Calculated properties

r²SCAN's harmonic phonons predicts that zinc-blende BP in F4̄3m has a band gap shift due to zero-point motion in a fixed cell, with phonons from r2SCAN of -109 meV and a vibrational correction to E_g at 300 K and fixed lattice constants from r2SCAN lattice dynamics of -127 meV.